Calculated properties

1. AmTc2O8 in P-3m1: r2SCAN+rVV10 conventional cell volume (11 atoms) 169.2 Å³
2. Ca3N2 in P-3m1: DFT (PBEsol) cell volume (Z = 1) 84.28 Å³, volume per atom 16.86 Å³
3. B31 RhSi: r2SCAN meta-GGA cell volume 109.2 Å³, number of atoms in the cell 8
4. Ti4V2Ga3C3 in C2/c: r2SCAN meta-GGA cell volume 618.7 Å³, number of atoms in the cell 48
5. corundum-type In<sub>2</sub>O<sub>3</sub> in R-3c, #167: DFT-LDA cell volume (hexagonal axes, Z = 6) 376.9 Å³, volume per atom 12.56 Å³
6. tetragonal Cs<sub>3</sub>TaO<sub>8</sub> in I-42m, #121: HSE06 hybrid DFT cell volume V 471.8 Å³, number of formula units Z 2
7. cubic InGe in F-43m, #216: DFT (PBE) unit cell volume 245.8 Å³, number of formula units Z 4, volume per atom 30.73 Å³
8. orthorhombic AlMgLi<sub>4</sub> in Immm, #71: r2SCAN meta-GGA volume of the unit cell 215.5 Å³, number of formula units Z 2
9. monoclinic In4AlGaAs6 in Cm: DFT-LDA unit-cell volume 618.6 Å³, number of formula units Z 2
10. tetragonal Sb in P4/mmm, #123: WC conventional cell volume (1 atom) 28.69 Å³
11. triclinic MoCu<sub>2</sub>O<sub>3</sub> in P1, #1: r2SCAN meta-GGA unit-cell volume (Z = 13) 1012 Å³, volume per atom 12.97 Å³
12. Dy2Pt5Si2 in P4/mmm: PET-OMat-S (machine-learned potential) unit-cell volume (9 atoms) 156.5 Å³